Calculated properties

compound & space group & theory & result \\
\hline
GaIn3Sr4 & No. 25 & r²SCAN & ε2 at 0.5 eV excluding the intraband (Drude) term 14; ε2 at 0.75 eV excluding the intraband (Drude) term 16; ε2 at 1 eV excluding the intraband (Drude) term 19; ε2 at 1.25 eV excluding the intraband (Drude) term 19; ε2 at 1.5 eV excluding the intraband (Drude) term 23; ε2 at 2 eV excluding the intraband (Drude) term 15 \\
LuCd3 & Cmcm & r²SCAN & ε2 at 3 eV excluding the intraband (Drude) term 13; ε2 at 5 eV excluding the intraband (Drude) term 5.2 \\
AlCuHo & No. 189 & r²SCAN & ε2 at 3 eV excluding the intraband (Drude) term 13; ε2 at 5 eV excluding the intraband (Drude) term 6.7 \\
In5Ga2Sn4 & P2/m & r²SCAN & ε2 at 0.5 eV excluding the intraband (Drude) term 283; ε2 at 0.75 eV excluding the intraband (Drude) term 157; ε2 at 1 eV excluding the intraband (Drude) term 100; ε2 at 1.25 eV excluding the intraband (Drude) term 59; ε2 at 1.5 eV excluding the intraband (Drude) term 40; ε2 at 2 eV excluding the intraband (Drude) term 20 \\
InPt4Nd & No. 216 & r²SCAN & ε2 at 0.5 eV excluding the intraband (Drude) term 56; ε2 at 0.75 eV excluding the intraband (Drude) term 56; ε2 at 1 eV excluding the intraband (Drude) term 26; ε2 at 1.25 eV excluding the intraband (Drude) term 34; ε2 at 1.5 eV excluding the intraband (Drude) term 23; ε2 at 2 eV excluding the intraband (Drude) term 29 \\
Sc2MnAg & P4/mmm & r²SCAN & ε2 at 0.5 eV excluding the intraband (Drude) term 39; ε2 at 0.75 eV excluding the intraband (Drude) term 18; ε2 at 1 eV excluding the intraband (Drude) term 16; ε2 at 1.25 eV excluding the intraband (Drude) term 12; ε2 at 1.5 eV excluding the intraband (Drude) term 13; ε2 at 2 eV excluding the intraband (Drude) term 9.7 \\
Pt2Cu2Ge & R-3m & r²SCAN & ε2 at 3 eV excluding the intraband (Drude) term 9.3; ε2 at 5 eV excluding the intraband (Drude) term 8.5 \\
HfBiBa2O6 & No. 87 & r²SCAN & ε2 at 0.5 eV excluding the intraband (Drude) term 0.00; ε2 at 0.75 eV excluding the intraband (Drude) term 0.00; ε2 at 1 eV excluding the intraband (Drude) term 0.00; ε2 at 1.25 eV excluding the intraband (Drude) term 0.00; ε2 at 1.5 eV excluding the intraband (Drude) term 0.00; ε2 at 2 eV excluding the intraband (Drude) term 0.91 \\
Pt9Ca2Sr & No. 166 & r²SCAN & ε2 at 3 eV excluding the intraband (Drude) term 10; ε2 at 5 eV excluding the intraband (Drude) term 5.3 \\
SnAu6Ca2 & No. 164 & r²SCAN & ε2 at 3 eV excluding the intraband (Drude) term 6.1; ε2 at 5 eV excluding the intraband (Drude) term 5.5 \\
Al3Cu13 & No. 38 & r²SCAN & ε2 at 0.5 eV excluding the intraband (Drude) term 100; ε2 at 0.75 eV excluding the intraband (Drude) term 32; ε2 at 1 eV excluding the intraband (Drude) term 15; ε2 at 1.25 eV excluding the intraband (Drude) term 8.0; ε2 at 1.5 eV excluding the intraband (Drude) term 5.3; ε2 at 2 eV excluding the intraband (Drude) term 4.0 \\
Al2AuTi3 & No. 123 & r²SCAN & ε2 at 0.5 eV excluding the intraband (Drude) term 47; ε2 at 0.75 eV excluding the intraband (Drude) term 37; ε2 at 1 eV excluding the intraband (Drude) term 29; ε2 at 1.25 eV excluding the intraband (Drude) term 28; ε2 at 1.5 eV excluding the intraband (Drude) term 26; ε2 at 2 eV excluding the intraband (Drude) term 18 \\